First-principles data

At the SevenNet-l3i5 (machine-learned potential) level, Nb2Co3Cu in R-3m shows a cell volume V (hexagonal axes) of 237.0 Å³ and a number of atoms in the cell of 18. According to DFT (r2SCAN), monoclinic Au5In2 in C2/c has a cell volume V (28 atoms) of 525.6 Å³.